First-principles data

When CaAlZr6N8 (P3m1) is calculated with DFT (PBEsol), the magnetic moment per formula unit is 0.00 μB.
We ran r2SCAN meta-GGA on Zn2Au3Y (No. 59) and found that its magnetic moment per formula unit is 0.00 μB.
When PtFe2Ta (No. 123) is calculated with DFT (PBEsol) (remark: another spin order may be lower), the magnetic moment per formula unit is 2.72 μB.
When double perovskite WCdBa2O6 (No. 225) is calculated with r2SCAN meta-GGA, the magnetic moment per formula unit is 0.00 μB.
We ran r2SCAN+rVV10 on In4Hf2Y (No. 139) (remark: the magnetic order is undecided) and found that its magnetic moment per formula unit is 0.44 μB.
We ran HSE06 hybrid DFT on IrP3O9 (No. 9) and found that its magnetic moment per formula unit is 0.00 μB.
When MnBAsO (No. 26) is calculated with r2SCAN meta-GGA, the magnetic moment per formula unit is 0.00 μB.
We ran HSE06 hybrid DFT on CuAu2Co2Sb (No. 187) (remark: another spin order may be lower) and found that its magnetic moment per formula unit is 3.34 μB.